Simulation summary

Task: estimate the RPBE result for the (100) surface plane of Mg₂Cu₂GaAl (space group Ama2, No. 40).
Answer: RPBE ΔE_ads(*H) -0.01 eV, E_ads of CH₃ (RPBE) 0.66 eV and RPBE ΔΔE_ads (H − CH₃) -0.66 eV

Task: estimate the RPBE result for the (110) surface plane of TiMoAs₂ (space group Pmc2₁, No. 26).
Answer: RPBE ΔE_ads(*H) -0.28 eV

Task: estimate the RPBE result for the (101̄0) surface plane of CoCuGa₃ (space group P3m1, No. 156).
Answer: RPBE ΔE_ads(*H) -0.05 eV, RPBE ΔE_ads(*S) -0.79 eV and hydrogen adsorption energy minus sulfur adsorption energy calculated with the RPBE functional 0.74 eV

Task: estimate the RPBE result for the (110) surface of Zr5Te4 (space group I4/m).
Answer: RPBE ΔE_ads(*H) -0.41 eV

Task: estimate the RPBE result for the (111) surface of Cu6ZnAl (space group Fm-3m).
Answer: RPBE ΔE_ads(*H) -0.09 eV, E_ads of CH₃ (RPBE) 1.03 eV and RPBE ΔΔE_ads (H − CH₃) -1.11 eV

Q: What does RPBE give for the (110) surface plane of LiPtSb (space group F4̄3m, No. 216)?
A: The RPBE ΔE_ads(*H) is 0.00 eV, the E_ads of CO (RPBE) is -0.92 eV and the RPBE ΔΔE_ads (H − CO) is 0.93 eV.

Task: estimate the RPBE result for the (112) surface plane of ZrCu₂Si₂ (space group I4/mmm, No. 139).
Answer: RPBE ΔE_ads(*H) -0.35 eV

Task: estimate the RPBE result for the (201) surface plane of ThNi₂P₂ (space group Pnma, No. 62).
Answer: RPBE ΔE_ads(*H) -0.61 eV, E_ads of CO (RPBE) -1.22 eV and RPBE ΔΔE_ads (H − CO) 0.61 eV

Task: estimate the RPBE result for the (111) surface of LuIrSb (space group F-43m).
Answer: RPBE ΔE_ads(*H) -0.67 eV, E_ads of CH₃ (RPBE) 0.62 eV and RPBE ΔΔE_ads (H − CH₃) -1.29 eV

Task: estimate the RPBE result for the (103) surface plane of ThRh₂Ge₂ (space group I4/mmm, No. 139).
Answer: RPBE ΔE_ads(*H) -0.05 eV

Task: estimate the RPBE result for the (10-11) surface of Pd2As3P (space group R-3).
Answer: RPBE ΔE_ads(*H) -0.23 eV, RPBE ΔE_ads(*S) -0.11 eV and hydrogen adsorption energy minus sulfur adsorption energy calculated with the RPBE functional -0.12 eV

Task: estimate the RPBE result for the (001) surface of Mg2Pt2GeSi (space group P21/m) (remark: relaxed again to a volume 8% larger than its try's).
Answer: RPBE ΔE_ads(*H) -0.11 eV, E_ads of CH₃ (RPBE) 0.98 eV and RPBE ΔΔE_ads (H − CH₃) -1.09 eV

Q: What does RPBE give for the (110) surface of Heusler Pd2HfAl (space group Fm-3m)?
A: The RPBE ΔE_ads(*H) is -0.29 eV, the E_ads of CO (RPBE) is -1.63 eV and the RPBE ΔΔE_ads (H − CO) is 1.34 eV.

Q: What does RPBE give for the (001) surface of Ac4Pd5Bi (space group Immm)?
A: The RPBE ΔE_ads(*H) is -0.17 eV.

Task: estimate the RPBE result for the (112̄0) surface plane of Rh₃CuGa₂ (space group P3̄m1, No. 164).
Answer: RPBE ΔE_ads(*H) -0.45 eV

Task: estimate the RPBE result for the (010) surface plane of TbNiHg (space group Cmcm, No. 63) (remark: relaxed again to a volume 11% larger than its try's).
Answer: RPBE ΔE_ads(*H) 0.16 eV, E_ads of CH₃ (RPBE) 1.27 eV and RPBE ΔΔE_ads (H − CH₃) -1.11 eV